First-principles data

SiC (100) [F$\bar{4}$3m]/TiO$_2$ (100) [P4$_2$/mnm] interface, fit 2
functional: r²SCAN+rVV10
work of separation: 2.58 J/m²
shortest distance across: 1.29 Å
interface dipole: 0.469 eV